According to LDA, copper manganese selenide (CuMnSe2) in R-3m (remark: another spin order may be lower) has a magnetic moment per formula unit of 4.00 μB.
At the r2SCAN+U level, MgFe3P3O12 in P1 shows a magnetic moment per formula unit of 0.00 μB.
At the r2SCAN level, scandium hafnium selenide (Sc6HfSe8) in P4332 shows a magnetic moment per formula unit of 0.00 μB.
According to r2SCAN, intermetallic Ni2TiIn in Pmma has a magnetic moment per formula unit of 0.00 μB.
According to r2SCAN+rVV10, Be3SiB2 in I-42d has a magnetic moment per formula unit of 0.00 μB.
According to PBEsol+SOC, intermetallic VMnAl2 in P4/mmm (remark: another spin order may be lower) has a magnetic moment per formula unit of 2.22 μB.
According to r2SCAN+rVV10, thallium rhodium neptunium selenide (TlRhNpSe3) in Cmcm has a magnetic moment per formula unit of 0.00 μB.
According to r2SCAN+U, cobalt tin fluoride (CoSnF8) in P-1 has a magnetic moment per formula unit of 0.00 μB.
At the HSEsol level, uranium germanide (UGe2) in Cmmm (remark: other calculations of this phase find no net moment) shows a magnetic moment per formula unit of 1.92 μB.
According to LAK, intermetallic CoFe in R-3m has a magnetic moment per formula unit of 4.57 μB.
At the r2SCAN level, lithium technetium oxide (LiTcO4) in Cmcm shows a magnetic moment per formula unit of 0.00 μB.
At the LDA level, hafnium vanadium selenide (HfVSe4) in P-3m1 (remark: another spin order may be lower) shows a magnetic moment per formula unit of 1.07 μB.
At the r2SCAN level, lutetium yttrium titanium oxide (LuY3Ti4O14) in C2/c shows a magnetic moment per formula unit of 0.00 μB.
At the PBE+U level, manganese vanadium oxide (MnVO4) in Imma shows a magnetic moment per formula unit of 0.00 μB.
According to r2SCAN, intermetallic ZrPd6Zn in P4/mmm has a magnetic moment per formula unit of 0.00 μB.
At the r2SCAN+rVV10 level, intermetallic Ra2Ir in Fm-3m shows a magnetic moment per formula unit of 0.00 μB.
According to B3LYP, RhPt7O15F in R3 has a magnetic moment per formula unit of 0.00 μB.
At the PBEsol level, tantalum oxide (Ta4O) in I4/mmm shows a magnetic moment per formula unit of 0.00 μB.
According to r2SCAN+rVV10, BBi in R-3m has a magnetic moment per formula unit of 0.00 μB.
At the r2SCANh level, delafossite GaAgO2 in R-3m shows a magnetic moment per formula unit of 0.00 μB.
According to r2SCAN, ZrMn3Pd12 in P4/mmm has a magnetic moment per formula unit of 0.00 μB.
According to HSE06, cubic SrVO3 in Pm-3m (remark: doubtful) has a magnetic moment per formula unit of 1.00 μB.
At the HSE06 level, iron cobalt boride (FeCo2B) in Pnma shows a magnetic moment per formula unit of 6.15 μB.
At the PBE level, lithium aluminum antimonide (Li3AlSb2) in I-42d shows a magnetic moment per formula unit of 0.00 μB.